First-principles data

compound  symmetry  method  adsorption energy of CO calculated with the RPBE functional [eV]  adsorption energy of COOH calculated with the RPBE functional [eV]  ΔE_CO* − ΔE_COOH* calculated with RPBE [eV]
Ag2Au8Al  C2/m  RPBE  -0.13  0.00  -0.14